Calculated properties

orthorhombic BaEr2PdO5 (Immm) / PBEsol / unit cell volume (Z = 2): 252.6 Å³
In4Al3NP6 (R3m) / PBEsol / cell volume (hexagonal axes): 912.7 Å³ / number of formula units Z: 3 / volume per atom: 21.73 Å³
orthorhombic Nb2ZnGa5 (Cmmm) / PBEsol / cell volume: 245.6 Å³ / number of atoms in the cell: 16
ZnCoSnF6 (P312) / r²SCAN+U / unit cell volume (9 atoms): 126.7 Å³
monoclinic Li2GeSe3 (Cc) / PBEsol / volume of the unit cell (Z = 4): 558.0 Å³
orthorhombic NbSbTe4 (Cmc21) / r²SCAN+rVV10 / cell volume V (24 atoms): 720.0 Å³
Zn4STe3 (P-43m) / Stillinger-Weber (force field) / conventional cell volume (8 atoms): 208.7 Å³ / volume per atom: 26.08 Å³
tetragonal Mg2SSe (I-42d) / r2SCAN / volume of the conventional unit cell: 388.9 Å³ / number of formula units Z: 4 / volume per atom: 24.31 Å³
rhombohedral Cd3Zn2Se2Te3 (R3m) / PET-OMat-S (machine-learned potential) / unit-cell volume (hexagonal axes): 929.4 Å³ / number of formula units Z: 3
cubic HfZrIr6B (F-43m) / HSE06 / unit-cell volume (36 atoms): 518.8 Å³ / volume per atom: 14.41 Å³
cubic Cs2HgTe (Fm-3m) / rMS-RPBEl / unit cell volume (Z = 4): 826.9 Å³
C15 ZrCo2 (Fd-3m) / LDA / cell volume V: 306.0 Å³ / number of formula units Z: 8
orthorhombic RbLi4F5 (Amm2) / PBE / unit cell volume (20 atoms): 244.8 Å³
hexagonal FeGa2Al6 (P-62m) / r2SCAN / unit cell volume: 138.9 Å³ / number of formula units Z: 1
rhombohedral Co2As3P3 (R-3) / r2SCAN / conventional cell volume (hexagonal axes, 48 atoms): 754.1 Å³
theta-Al2O3 (C2/m) / PBEsol / unit-cell volume (20 atoms): 190.6 Å³
Cs2AgIn3Te6 (C2/c) / r²SCAN+rVV10 / unit-cell volume: 3816 Å³ / number of atoms in the cell: 96
chalcopyrite CuTlTe2 / r2SCAN / unit-cell volume: 503.0 Å³ / number of formula units Z: 4
tetragonal Cs2Sr2SbAs (P4mm) / PET-OMAD-S (machine-learned potential) / cell volume V: 257.4 Å³ / number of atoms in the cell: 6
Pb2TeSe (R-3m) / r²SCAN+rVV10 / unit-cell volume (hexagonal axes, 12 atoms): 378.7 Å³
Cs2AgRhCl6 (P-3m1) / vdW-DF3-opt2 / unit-cell volume (10 atoms): 275.2 Å³
zinc-blende CdTe (F-43m) / PET-OMat-S (machine-learned potential) / unit cell volume (Z = 4): 291.1 Å³
trigonal WHfSTe3 (P3m1) / rVV10 / unit-cell volume: 157.4 Å³ / number of formula units Z: 1
monoclinic RbGaSe3 (P21/c) / r²SCAN+rVV10 / volume of the conventional unit cell (Z = 4): 606.2 Å³